Crystal  Space group  Case  Theory  Remark  Result
PtCuAg2  R3m  -  DFT-r2SCAN  -  K$_{0}$ 150 GPa
NaCuHg2F8  Cmmm  -  DFT-r2SCAN  -  magnetic moment 0.00 μB per atom
Sr2FeWO6  P21/c  -  DFT-HSE06  -  calculated lowest direct bandgap 2.02 eV; calculated electronic band gap E$_{g}$ with SOC included 1.96 eV
Bi2IrVTe6  P21/c  -  r²SCAN+rVV10  -  mean atomic volume 28.9 Å³ per atom
trigonal Tl$_{2}$SnSTe$_{2}$  P3m1  -  PET-OMAD-S (machine-learned potential)  -  minimum optical phonon frequency ω$_{min}$ at the Γ point (imaginary modes negative) 46.61 cm-1
LiFeMoO4Cl  P21/m  -  r²SCAN+U  -  NN Mo–O separation 1.74 angstrom; NN Fe–O separation 2.02 angstrom; NN Li–O separation 2.08 angstrom; NN Fe–Cl separation 2.50 angstrom
orthorhombic Hf$_{2}$N  Pnnm  neutral N interstitial, 24-atom cell  DFT-r2SCAN  -  maximum host-atom displacement 0.106 angstrom
triclinic K$_{2}$HgZn$_{2}$H$_{6}$  P$\bar{1}$  -  DFT-HSE06  -  calculated lowest direct bandgap 4.05 eV; calculated electronic band gap E$_{g}$ with SOC included 3.48 eV; calculated smallest same-k valence-to-conduction gap with SOC 3.92 eV
K2BaUSe4  P2/m  -  r²SCAN+rVV10  -  band center ε_5f − E$_{VBM}$ of occupied U states -0.84 eV; Se 4p electron count per atom (filled states) 4.9; band center ε_4p − E$_{VBM}$ of occupied Se states -2.14 eV
Mn3Sn(PO4)6  P1  -  r²SCAN+U  -  second-order elastic constant C$_{24}$ -9.2 GPa; second-order elastic constant C$_{25}$ 3.1 GPa; second-order elastic constant C$_{26}$ 0.4 GPa; second-order elastic constant C$_{34}$ -2.5 GPa; second-order elastic constant C$_{35}$ 2.7 GPa; second-order elastic constant C$_{36}$ -0.1 GPa
monoclinic TlV$_{5}$S$_{8}$  Cm  -  r²SCAN and HSE06  signs depend on the cell's orientation  piezoelectric strain constant d31 1.2 pC/N; piezoelectric strain constant d32 0.3 pC/N; piezoelectric strain constant d33 -1.0 pC/N; piezoelectric strain constant d35 -3.4 pC/N
tetragonal SrRuO$_{4}$  I4$_{1}$/a  -  DFT-r2SCAN  -  average atomic basin volume of strontium from Bader analysis 16.4 Å³; average atomic basin volume of ruthenium from Bader analysis 11.4 Å³; average atomic basin volume of oxygen from Bader analysis 14.9 Å³
infinite-layer SrCuO$_{2}$  -  -  DFT-r2SCAN  -  scattering efficiency of the strongest Raman-active phonon 0 ×10⁻⁹ per cm per sr; Raman efficiency (total) 0 ×10⁻⁹ per cm per sr
monoclinic Al$_{2}$Se$_{3}$  Cc  Al-site vacancy, site 4a at 0.16 0.4 0.49  r²SCAN with HSE06 band edges  further charges may be stable  zero-phonon line energy E$_{ZPL}$ for capture of a hole by the defect with charge -2 1.53 eV; Franck–Condon shift for hole capture at charge -2 1.05 eV; average phonon energy for hole capture in charge state -2 9 meV; lower-bound Huang-Rhys factor for capture of a hole by the defect with charge -2 122.6; classical activation energy for non-radiative capture of a hole by the defect with charge -2 0.06 eV
MgCdZn2S4  I-42m  -  DFT-r2SCAN  -  rms atomic displacement of magnesium per Cartesian direction at 0 K 0.058 angstrom; rms atomic displacement of cadmium per Cartesian direction at 0 K 0.045 angstrom; rms atomic displacement of zinc per Cartesian direction at 0 K 0.048 angstrom; rms atomic displacement of sulfur per Cartesian direction at 0 K 0.051 angstrom
tetragonal NaLiCoBr$_{4}$  I$\bar{4}$  -  r²SCAN+U+rVV10  -  electron band mass 18.00 m_0